PET-OMat-S (machine-learned potential) run on TiRuRhAl [No. 44] finished: V/N = 14.1 Å³/atom
r2SCAN meta-GGA run on In3Sn [No. 12] finished: distance between nearest indium atoms = 3.21 Å, In–Sn nearest-neighbor distance = 3.24 Å